DFT results

Au₃TaTe₄ (gold tantalum telluride) (P4̄3m) (temperature: 300, bands: hse06, doping: 19) was studied in r²SCAN's bands fitted to HSE06's (with spin-orbit coupling), where its band gap of the bands used, in HSE06 with spin-orbit coupling, negative for an overlap equals 1.68 eV. CsH (cesium hydride) (Cmcm) (temperature: 600, bands: hse06, doping: 20) was studied in r²SCAN's bands fitted to HSE06's (with spin-orbit coupling), where its band gap of the bands used, in HSE06 with spin-orbit coupling, negative for an overlap equals 3.47 eV.